compound	symmetry	method	remark	result
Ba3HfTi2O9	P-3m1	PBEsol	-	unit-cell volume 196.1 Å³; number of atoms in the cell 15; volume per atom 13.07 Å³
Sn4Ge2HfSiO16	Fmmm	r²SCAN	-	volume of the unit cell (Z = 4) 1047 Å³; volume per atom 10.90 Å³
Sb2AsSe	C2/m	HSE12	-	unit cell volume 198.4 Å³; number of atoms in the cell 8
La2C2I	Pnma	r²SCAN	-	unit cell volume (Z = 4) 484.6 Å³
LiLu4AlTe8	F-43m	PBEsol	-	cell volume 1762 Å³; number of formula units Z 4
Cu6TeSe5	P3m1	PET-MAD-S 1.6 (machine-learned potential)	-	unit cell volume (Z = 1) 245.7 Å³
Pd2Au2ZnGa3	P1	r²SCAN	-	volume of the conventional unit cell (8 atoms) 124.0 Å³
Cu2HgSe3	R3m	r²SCAN+rVV10	-	cell volume V (hexagonal axes) 407.9 Å³; number of formula units Z 3
GaTaO4	P1	r²SCAN	-	unit cell volume (Z = 4) 258.9 Å³; volume per atom 10.79 Å³
Bi	P4/nmm	CHGNet 0.3.0 (machine-learned potential)	doubtful	unit-cell volume 70.54 Å³; number of atoms in the cell 2
Li2RhF7	P4_2/m	PBE	-	cell volume V (20 atoms) 332.4 Å³
Pt2AuCu3	P4/mmm	PBEsol	-	volume of the unit cell (Z = 1) 80.84 Å³; volume per atom 13.47 Å³
SrBiFeO4	P2_1/m	r²SCAN+U	-	conventional cell volume 236.9 Å³; number of formula units Z 2; volume per atom 16.92 Å³
Si2GeC	P-4m2	PBEsol	-	volume of the conventional unit cell 59.57 Å³; number of formula units Z 1
MnMo7	P4/mmm	SevenNet-l3i5 (machine-learned potential)	-	unit cell volume 124.3 Å³; number of atoms in the cell 8; volume per atom 15.53 Å³
Ag2IrBr6	R-3	r²SCAN+D3(BJ)	-	conventional cell volume (hexagonal axes) 703.3 Å³; number of formula units Z 3; volume per atom 26.05 Å³
AlGa3N4	Pm	GFN1-xTB (tight binding)	-	unit cell volume 102.4 Å³; number of formula units Z 1; volume per atom 12.80 Å³
KScSTe	R3m	LDA	-	cell volume (hexagonal axes, 12 atoms) 303.1 Å³
Mg4SiGeSe8	F-43m	PBEsol	-	volume of the conventional unit cell 1255 Å³; number of atoms in the cell 56
Hg2SeTe	P-4m2	PBE	-	volume of the conventional unit cell 136.6 Å³; number of formula units Z 1
B5N2PAs2	Cm	PBEsol	-	unit-cell volume 197.1 Å³; number of atoms in the cell 20; volume per atom 9.857 Å³
YC	R-3m	HSE06	-	cell volume V (hexagonal axes) 196.5 Å³; number of formula units Z 6; volume per atom 16.38 Å³
HfZrO4	Cmmm	SevenNet-l3i5 (machine-learned potential)	-	volume of the unit cell (12 atoms) 156.4 Å³
ZrSe2	P63/mmc	HSE06	-	unit cell volume 658.6 Å³; number of atoms in the cell 24